Calculated properties

| Formula | Space group | System | Theory | Result |
|---|---|---|---|---|
| BeBr4Tl2 | P2_1/m, monoclinic | - | r²SCAN+rVV10 | distance between the nearest beryllium and bromine atoms 2.18 Å; distance between the nearest thallium and bromine atoms 3.22 Å |
| Al4BaO7 | Pnma, orthorhombic | aluminum 2p core state, reference: aluminium, in space group 225 | r2SCAN meta-GGA | BE relative to the VBM 71.26 eV; XPS chemical shift -1.44 eV; initial-state term of the binding energy shift ΔEB -4.14 eV; final-state relaxation component of ΔBE 2.70 eV |